rubidium closo-dodecaborate (space group Fm-3), mobile holes (h⁺) by r²SCAN+SOC (remark: The holes are so heavy that they may hop rather than move in bands, which the calculation assumes) => thermoelectric power at 600 K and a carrier density of 1e+18 cm⁻³ 961 uV/K, thermoelectric power at 600 K and a carrier density of 1e+19 cm⁻³ 762 uV/K, thermoelectric power at 600 K and a carrier density of 1e+20 cm⁻³ 564 uV/K, thermoelectric power at 600 K and a carrier density of 1e+21 cm⁻³ 366 uV/K
dicesium disulfide (space group Immm), mobile holes (h⁺) by HSE06+SOC => thermoelectric power at 600 K and a carrier density of 1e+18 cm⁻³ 650 uV/K, thermoelectric power at 600 K and a carrier density of 1e+19 cm⁻³ 453 uV/K, thermoelectric power at 600 K and a carrier density of 1e+20 cm⁻³ 261 uV/K, thermoelectric power at 600 K and a carrier density of 1e+21 cm⁻³ 106 uV/K